Simulation summary

Compound, Space group, Case, Method, Result, lab value
Hf1 Ir4 Sc3, "I4/mmm, #139", 193Ir Mössbauer spectrum, r2SCAN, isomer shift against Ir metal (Ir) 1.20 mm/s, -
CaLaFeO4, I4mm, -, r2SCAN, Neel temperature 403 K; mean field temperature 908 K; Curie Weiss temperature -828 K; magnon bandwidth 104 meV; fastest magnon speed 43 km/s, CaLaFeO4 (phase not stated): Néel temperature = 373 K